Task: estimate the r2SCAN with spin–orbit coupling result for TlHgAlF₆ (Imma, no. 74).
Answer: SOC-induced valence-band spin splitting 0.00 meV, linear spin-splitting coefficient for holes 0.00 eV Å, conduction-band spin splitting Δ_c 0.00 meV and conduction-band spin-splitting coefficient α 0.00 eV Å